DFT results

[DFT (r2SCAN)] Ca₃SiN₃F (space group C2/c): shortest Si–N bond length = 1.71 angstrom, shortest Ca–N bond length = 2.32 angstrom, shortest Ca–F bond length = 2.33 angstrom
[hybrid DFT (HSE06)] YSc₂InN₄ (space group Pmmm), +2.25% isotropic strain within the (010) plane: calculated band gap Eg = 1.72 eV
[DFT (r2SCAN)] AgAu₅Sb₆ (space group C2/m): elastic tensor component C46 = 25.5 GPa
[r2SCAN+rVV10 shifted to the HSE06 gap] HgZnS₂ (space group Pnma): refractive index for 589 nm light polarised parallel to the a-axis = 2.85, real part of the refractive index for E ∥ b at 589 nm = 3.01, refractive index nc at 589 nm = 2.59
[PET-OMAD-S (machine-learned potential)] SrCaRh₄Sn₄ (space group Cmmm), +3% axial strain along [001] at fixed cross-section: lowest q = 0 optical phonon frequency ν_opt (minus sign if imaginary) = 38.20 cm-1
[r2SCAN+U] MgNiSiO₄ olivine, T = 600 K: cubic-to-harmonic force ratio in percent at classical thermal displacements = 19, four-phonon share of heat-carrying phonon scattering in per cent = 8, percentage contribution of tunneling to thermal conductivity = 13
[MACE-MPA-0 (machine-learned potential)] BaAuNiGa (space group R3m): formation energy per atom = -0.36 eV per atom
[r2SCAN+U] MnGa₂MoO₈ (space group Cmmm): shortest Mn–O bond length = 1.88 angstrom, shortest Ga–O bond length = 1.91 angstrom, shortest Mo–O bond length = 1.91 angstrom
[DFT (r2SCAN)] Rb₂KMnH₆ (space group Fm3̄m): electric field gradient (EFG) Vzz at hydrogen nuclei = 0.87 ×10²¹ V/m², H-site field-gradient asymmetry parameter = 0.21, magnitude of the H quadrupole coupling constant = 0.060 MHz, highest H NQR frequency = 0.048 MHz
[hybrid DFT (HSE06)] Cs₃RbMg₂Br₈ (space group P3̄m1): calculated band gap Eg = 5.36 eV
[r2SCAN+rVV10] Cu₄(SO₄)Se (space group P4/n): D_calc = 5.27 g/cc, decomposition energy ΔEd (compound minus competing phases) = 88 meV per atom, cohesive energy = 4.09 eV per atom
[HSE06 + SOC] cristobalite-type BAsO4 (space group I-4), electrons: absolute Seebeck coefficient S(T = 600 K) at doping level N = 1e+18 cm⁻³ = -525 μV K⁻¹, absolute Seebeck coefficient S(T = 600 K) at doping level N = 1e+19 cm⁻³ = -329 μV K⁻¹, absolute Seebeck coefficient S(T = 600 K) at doping level N = 1e+20 cm⁻³ = -148 μV K⁻¹, absolute Seebeck coefficient S(T = 600 K) at doping level N = 1e+21 cm⁻³ = -41 μV K⁻¹
[r2SCAN+U shifted to the HSE06 gap] SrLaMnFeO6 (space group Cm): refractive index at 589 nm nearly normal to the bc plane = 2.63, real part of the refractive index for E ∥ b at 589 nm = 2.64, RI at 589 nm (6° from the c axis) = 2.66
[r2SCAN + SOC] Fe₂Pd₃Pt₄ (space group C2/m): MAE density = 2.50 MJ/m³, MCA energy = 1.0 meV per magnetic atom, μ₀H_K = 7.9 T, magnetic hardness parameter κ = 2.23, theoretical (BH)_max = 126 kJ/m³, net spin magnetization = 0.80 T
[DFT (r2SCAN)] Sc₆Ir₅Pt (space group Cmmm), 193Ir Mössbauer resonance: ⟨δ⟩ relative to Ir metal = 1.20 mm/s
[r2SCAN+U] Ce6PaO12 (space group R-3): DOS at EF = 0.96 per eV per atom